{"formula": "Al3MnY2", "sg": "R-3m, no. 166", "xc": "r2SCAN", "EFG tensor eigenvalue Vzz for Al [×10²¹ V/m²]": -1.55, "Al quadrupolar asymmetry parameter ηQ": 0.51, "magnitude of the Al quadrupole coupling constant [MHz]": 5.51, "maximum aluminum nuclear quadrupole resonance (NQR) frequency [MHz]": 1.58}
{"formula": "Li2CaMg10", "sg": "Fmmm", "xc": "r2SCAN", "EFG tensor eigenvalue Vzz for Li [×10²¹ V/m²]": -0.02}
{"formula": "BaCoAgP", "sg": "P4/nmm", "xc": "r2SCAN", "EFG tensor eigenvalue Vzz for Ba [×10²¹ V/m²]": -13.8, "Ba quadrupolar asymmetry parameter ηQ": 0.00, "magnitude of the Ba quadrupole coupling constant [MHz]": 78.9, "maximum barium nuclear quadrupole resonance (NQR) frequency [MHz]": 39.4, "EFG tensor eigenvalue Vzz for Co [×10²¹ V/m²]": -2.51, "Co quadrupolar asymmetry parameter ηQ": 0.00}
{"formula": "BeLi2NaF6", "sg": "C2/c, no. 15", "xc": "r2SCAN", "EFG tensor eigenvalue Vzz for Na [×10²¹ V/m²]": 1.15, "Na quadrupolar asymmetry parameter ηQ": 0.44, "magnitude of the Na quadrupole coupling constant [MHz]": 2.90, "maximum sodium nuclear quadrupole resonance (NQR) frequency [MHz]": 1.50, "EFG tensor eigenvalue Vzz for Li [×10²¹ V/m²]": -0.105, "Li quadrupolar asymmetry parameter ηQ": 0.69}
{"formula": "CrK3BrF6", "sg": "Pbam, no. 55", "xc": "r2SCAN+U", "EFG tensor eigenvalue Vzz for Cr [×10²¹ V/m²]": 10.6, "Cr quadrupolar asymmetry parameter ηQ": 0.57, "magnitude of the Cr quadrupole coupling constant [MHz]": 38.3, "maximum chromium nuclear quadrupole resonance (NQR) frequency [MHz]": 20.1, "EFG tensor eigenvalue Vzz for Br [×10²¹ V/m²]": 0.42, "Br quadrupolar asymmetry parameter ηQ": 0.97}
{"formula": "Fe2BaCl8", "sg": "C2/c, no. 15", "xc": "r2SCAN+U+rVV10", "EFG tensor eigenvalue Vzz for Ba [×10²¹ V/m²]": 3.98, "Ba quadrupolar asymmetry parameter ηQ": 0.59, "magnitude of the Ba quadrupole coupling constant [MHz]": 22.7, "maximum barium nuclear quadrupole resonance (NQR) frequency [MHz]": 12.0, "EFG tensor eigenvalue Vzz for Fe [×10²¹ V/m²]": 1.42, "Fe quadrupolar asymmetry parameter ηQ": 0.59}
{"formula": "BaK2SbF", "sg": "P4/mmm, no. 123", "xc": "r2SCAN+rVV10", "EFG tensor eigenvalue Vzz for F [×10²¹ V/m²]": 1.85, "F quadrupolar asymmetry parameter ηQ": 0.00}
{"formula": "Pt6MnCr", "sg": "P4/mmm, no. 123", "xc": "r2SCAN", "EFG tensor eigenvalue Vzz for Mn [×10²¹ V/m²]": 0.22, "Mn quadrupolar asymmetry parameter ηQ": 0.00, "magnitude of the Mn quadrupole coupling constant [MHz]": 1.78, "maximum manganese nuclear quadrupole resonance (NQR) frequency [MHz]": 0.534}